{"compound": "CoPtZnAl", "space_group": "F4̄3m", "method": "r2SCAN meta-GGA", "fractional change in magnetic moment per fractional change in volume": 1.33, "hydrostatic bulk modulus [GPa]": 171}
{"compound": "LaFe2GeC", "space_group": "Cmcm", "method": "r2SCAN meta-GGA", "fractional change in magnetic moment per fractional change in volume": 1.06, "hydrostatic bulk modulus [GPa]": 107}
{"compound": "Ni₄IrCu", "space_group": "C2/m", "method": "r2SCAN meta-GGA", "fractional change in magnetic moment per fractional change in volume": 1.47, "hydrostatic bulk modulus [GPa]": 226}
{"compound": "Ni₂Pd₃Pt", "space_group": "C2/m", "method": "r2SCAN meta-GGA", "fractional change in magnetic moment per fractional change in volume": 0.34, "hydrostatic bulk modulus [GPa]": 188}
{"compound": "WFe₂B", "space_group": "Cmcm", "method": "r2SCAN meta-GGA", "fractional change in magnetic moment per fractional change in volume": 1.85, "hydrostatic bulk modulus [GPa]": 256}
{"compound": "W₃MnB₄", "space_group": "Pmm2", "method": "r2SCAN meta-GGA", "fractional change in magnetic moment per fractional change in volume": 1.82, "hydrostatic bulk modulus [GPa]": 317}
{"compound": "TiW₅Cr₆", "space_group": "Immm", "method": "r2SCAN meta-GGA", "fractional change in magnetic moment per fractional change in volume": 7.63, "hydrostatic bulk modulus [GPa]": 259}
{"compound": "VRhPtZn", "space_group": "P4mm", "method": "r2SCAN meta-GGA", "fractional change in magnetic moment per fractional change in volume": 2.60, "hydrostatic bulk modulus [GPa]": 209}